Computed values

With r²SCAN, we obtain for MnFe2Rh9 (P4/mmm) a principal component of the electric field gradient at the manganese site of -0.47 ×10²¹ V/m², an asymmetry parameter η of the Mn EFG tensor of 0.00, a size of the Mn NMR quadrupolar coupling CQ of 3.72 MHz, a highest Mn NQR frequency of 1.11 MHz, a principal component of the electric field gradient at the iron site of -0.66 ×10²¹ V/m² and an asymmetry parameter η of the Fe EFG tensor of 0.00.

With LDA, we obtain for InHCl (I4/mmm) (at 4 gigapascals) (remark: without LO-TO splitting) an ω_max(Γ) of 3923 cm^-1.

With r²SCAN, we obtain for Sc4GaSbO (Cmcm) a principal component of the electric field gradient at the gallium site of -2.60 ×10²¹ V/m², an asymmetry parameter η of the Ga EFG tensor of 0.10, a size of the Ga NMR quadrupolar coupling CQ of 10.7 MHz, a highest Ga NQR frequency of 5.38 MHz, a principal component of the electric field gradient at the antimony site of -3.40 ×10²¹ V/m² and an asymmetry parameter η of the Sb EFG tensor of 0.12.

With r2SCAN+rVV10, we obtain for phosphorus (P) (R-3m) a monolayer EA of 4.26 eV, a layer thickness between outermost atomic planes of 1.23 Å, a lattice strain on going from bulk to free-standing monolayer of -5.8 %, a repeat distance per layer in the bulk of 3.04 Å and a d_min (interlayer, atom to atom) of 2.76 Å.

Calculations on ordered Rb0.5Na0.5BBr4 (R-3) with r2SCAN+rVV10 shifted to the HSE06 gap yield a static index of refraction (electronic only) of 1.80, an ion-clamped dielectric constant of 3.24, a 589 nm refractive index of 1.83, a birefringence in the long-wavelength limit of 0.010, a birefringence at 589 nm of 0.011 and an Abbe number of 38.

Calculations on CsRbOs2O8 (C2/m) with r2SCAN+rVV10 yield a volume of 24.6 Å^3/atom.

Calculations on Ba2NiPtRu2Ge4 (P-4m2) ((001) in-plane biaxial strain of +2.25%, no out-of-plane cell relaxation) with optB88-vdW yield a calculated E_gap of 0.00 eV.

With r2SCAN+U+rVV10 and HSE06, we obtain for NH4V3O7 (P-1) an ion-clamped dielectric constant of 4.38, an ionic part of the relative permittivity of 7.62, a RI of 2.09, a Δn of 0.322, a reflectivity below the band gap of 0.125 and an αe of 18.3 Å³ per formula unit.

Calculations on Ca3Pd3Ge2 (Pnma) with r²SCAN yield an elastic tensor component C11 of 98.5 GPa, an elastic tensor component C12 of 52.1 GPa, an elastic tensor component C13 of 47.6 GPa, an elastic tensor component C22 of 117 GPa, an elastic tensor component C23 of 53.7 GPa and an elastic tensor component C33 of 84.6 GPa.

Calculations on a 2D form of PbFCl-type bismuth oxide bromide (2-layer) with LDA yield a conduction band minimum below the vacuum level of 5.07 eV.

With Meep, on r2SCAN, we obtain for Mo3O4 (P6_3/m) an ER of the wire-grid polarizer (WGP) at 193 nm of 20.4 dB and an optical transmission through the wire-grid polarizer (WGP) at 193 nm of 36 %.

With DD-PBE0, we obtain for KRbPdO2 (C2/m) a calculated E_gap of 3.85 eV.

With r2SCAN+rVV10 with HSE06 band edges, we obtain for a BaSiF6(11-20)/RbDyO2(0001) heterostructure (remark: 4f levels left out) a VBM of BaSiF6 relative to RbDyO2 of -8.15 eV and a CBM of BaSiF6 relative to RbDyO2 of -2.87 eV.

With r²SCAN, we obtain for Sc3Sb2Se (Immm) an E_f of -1.37 eV per atom.

With r²SCAN, we obtain for Hf2SiP3 (P-4m2) a number of 5d electrons per hafnium atom in filled states of 3.2, a Hf 5d-band center vs. EF (occupied states) of -3.38 eV, a number of 3p electrons per silicon atom in filled states of 2.7, a number of 3p electrons per phosphorus atom in filled states of 3.6 and a P 3p-band center vs. EF (occupied states) of -3.50 eV.

Calculations on Er2Mo2O7 (P2_1) with r2SCAN+U, at 300 K with vibrations yield an atomic volume at 300 K with phonon contributions (r2SCAN+U) of 12.37 Å^3/atom.